Simulation summary

Formula  Symmetry  Functional  Result
wurtzite InSb  -  DFT (PBE)  conventional cell volume (4 atoms) 146.0 Å³; volume per atom 36.50 Å³
La2Zn7Al  P-4m2  r2SCAN meta-GGA  unit-cell volume (10 atoms) 194.8 Å³
ordered Mg0.5Zn0.5SiSbAs  C2  mBEEF  volume of the unit cell (16 atoms) 407.8 Å³; volume per atom 25.49 Å³
Mo2S3  P2_1/m  B3LYP  cell volume (Z = 2) 174.4 Å³; volume per atom 17.44 Å³